Simulation summary

crystal  symmetry  system  method  remark  result  expt.
monoclinic As2 O6 Rh1  C2/m  -  r²SCAN  -  C11 355 GPa; C12 164 GPa; C13 85.2 GPa; C22 437 GPa; C23 114 GPa; C33 226 GPa  -
triclinic Na2 O7 Si2 Sn1  P-1  -  r²SCAN  -  electron effective mass at 24° from [110] 0.45 mₑ; effective electron mass at 16° to the ab-plane normal 0.46 mₑ; electron effective mass at 6° from [1−10] 0.50 mₑ  -
CePa3C4  P4/mmm  -  r²SCAN+rVV10  -  B_0 165 GPa  -
tetragonal F6 In1 Li1 Mn1  P4_2nm  -  r²SCAN+U  -  Curie–Weiss temperature -0.26 K  -
orthorhombic Ga3 Pd1 Sc3  Cmcm  -  r²SCAN  -  calculated density 5.69 g cm⁻³; decomposition energy (negative if stable) 61 meV/atom; cohesion energy 4.24 eV atom⁻¹; electronic DOS g(E_F) 0.68 per eV per atom  -
rhombohedral Cl6 Ga1 In2 Tl1  R3  -  r²SCAN+rVV10  -  E_form -1.15 eV atom⁻¹  -
LaPt2Zn3  P6/mmm  -  PET-OMat-S (machine-learned potential)  -  volume 18.6 A^3/atom  -
CoO  P42/mmc  -  r²SCAN+U  -  maximum local magnetic moment 2.50 μ_B; saturation magnetization 0.00 T; lowest energy among non-FM spin configurations, referenced to FM -71 meV per magnetic atom  CoO (NaCl type, Fm-3m): ordered moment 3.8 μB (for Co, extrapolated to 0 K)
CePuO4  R-3m  -  r²SCAN+U  -  formation energy relative to the convex hull 0.0 meV/atom; calculated density 9.33 g cm⁻³  -
tetragonal Ag2 Au1 Ta1 Te4  P-42m  temperature: 600, bands: hse06, carriers: holes, doping: 19  strained cells' levels (r²SCAN, without spin-orbit coupling)  -  DP constant for holes 1.1 eV  -
trigonal F6 Mg1 Sn1 Zn1  P312  -  r²SCAN  has imaginary modes  softest phonon mode frequency (negative if unstable) -19 1/cm; maximum phonon frequency 515 1/cm; highest LO phonon frequency at Γ 515 1/cm  -
C26H8Br2F14N2O4  P-1  at 1 GPa  r²SCAN+D3(BJ)  doubtful  hole conductivity effective mass (directional harmonic mean) 4.796 mₑ  -
Cs3Ag2NiCl9  P-3m1  -  r²SCAN+U+rVV10  -  magnetic moment 0.00 μB per atom  -
monoclinic Ca3 Cu1 Pd1  P2_1/m  -  r²SCAN  -  rigidity modulus 15 GPa; E 39 GPa  -
quadruple perovskite PrCu3Mn4O12  Im-3  -  r²SCAN+U  -  position of the highest-frequency peak in the oxygen NQR spectrum 1.42 MHz  -
tetragonal Cu3 Ga4 La2 Sn1  P-4m2  -  r²SCAN  -  lanthanum electric field gradient (V_zz) 7.09 ×10²¹ V/m²; (V_xx − V_yy)/V_zz at the La site 0.73; La quadrupolar coupling magnitude 35.3 MHz; position of the highest-frequency peak in the lanthanum NQR spectrum 7.14 MHz; tin electric field gradient (V_zz) -9.33 ×10²¹ V/m²; (V_xx − V_yy)/V_zz at the Sn site 0.00  -
monoclinic Ga2 Te3  Cc  conduction electrons  HSE06 + SOC  -  Seebeck coefficient at 900 K and a carrier concentration of 1e+18 cm⁻³ -656 μV/K; Seebeck coefficient at 900 K and a carrier concentration of 1e+19 cm⁻³ -462 μV/K; Seebeck coefficient at 900 K and a carrier concentration of 1e+20 cm⁻³ -274 μV/K; Seebeck coefficient at 900 K and a carrier concentration of 1e+21 cm⁻³ -120 μV/K  -
hexagonal S3 Se1 W2  P-6m2  -  r²SCAN and r²SCAN+rVV10  -  max. EO coefficient r_ij 0.08 pm/V; largest product of the cubed refractive index and the Pockels coefficient 4.27 pm/V; largest n³r divided by the dielectric constant along the field 0.32 pm/V  -
tetragonal Cu1 Ga1 Ti2  P4/mmm  -  r²SCAN  -  shortest Ti–Cu bond length 2.69 angstrom; NN Ga–Ga separation 2.79 angstrom  -
orthorhombic Ga1 Ir1 Rh1 Y2  Imm2  -  r²SCAN  -  n(Ga 4s) per atom summed over filled states 1.2; band center ε_4s − E_F of occupied Ga states -7.18 eV; n(Ga 4p) per atom summed over filled states 2.2; band center ε_4p − E_F of occupied Ga states -3.23 eV  -
IrO2–AlSb(001) interface  -  -  r²SCAN with HSE06 band edges  this method failed a lab check: a barrier's change between two contacts on one III–V crystal; this method failed a lab check: a barrier's change between two nitrides or other such compounds on Si or Ge  electron Schottky barrier 1.13 eV; hole Schottky barrier 0.44 eV  -
orthorhombic Hf1 Mo1 Ta2  Immm  -  r²SCAN  -  density of states at the Fermi level with spin-orbit coupling 0.95 per eV per atom  -
trigonal In2 La1 Y1 Zn2  P-3m1  -  r²SCAN  -  E_form -0.57 eV atom⁻¹  -
orthorhombic Fe3 Se1 Te2  Cmm2  -  r²SCAN+rVV10 shifted to the HSE06 gap  -  n (E ∥ a, λ = 589 nm) 5.82; real part of the refractive index for E ∥ b at 589 nm 4.34; refractive index for 589 nm light polarised parallel to the c-axis 3.38  -